Calculated properties

formula & symmetry & case & method & electronic heat capacity coefficient γ [mJ/(mol K²)] & experimental value \\
\hline
(100)-oriented SrNi2Ga2 surface & P4/nmm & 4.2 Å film & PBEsol+DMFT & 8.785 & - \\
MoMn2Al & Fm-3m & - & PBEsol+DMFT & 37.088 & - \\
TiCo2Ge & Fm-3m & (110) surface, 6.1 Å film & PBEsol+DMFT & 11.132 & - \\
CoPt2Pd & P4/mmm & - & PBEsol+DMFT & 49.92 & - \\
Ti2Zr2O & P4/mmm & on the lattice of Hf2Zr2O & PBEsol+DMFT & 13.755 & - \\
HfTiGe2Si2 & C2 & - & PBEsol+DMFT & 5.250 & - \\
TiPtGe & P-6m2 & - & PBEsol+DMFT & 4.353 & - \\
Nb3C4 & Immm & - & PBEsol+DMFT & 8.778 & - \\
Ru4FeAl3 & P4/mmm & -2.25% uniaxial strain along [001] & PBEsol+DMFT & 22.320 & - \\
MgHfRhGa & F-43m & - & PBEsol+DMFT & 5.468 & - \\
CrRu & Pm-3m & - & PBEsol+DMFT & 21.98 & - \\
titanium nitride (TiN) & P63/mmc & started as wurtzite & PBEsol+DMFT & 2.844 & TiN (Fm-3m): Sommerfeld coefficient 2.5 mJ/(mol K²) (low-temperature specific heat) \\
CoPt2 & Immm & - & PBEsol+DMFT & 45.18 & - \\
VGaRu2 & P4/mmm & - & PBEsol+DMFT & 4.716 & - \\
Nb2Ge & I4/mcm & - & PBEsol+DMFT & 5.202 & - \\
Cr6N2AsP & I-42m & - & PBEsol+DMFT & 37.80 & - \\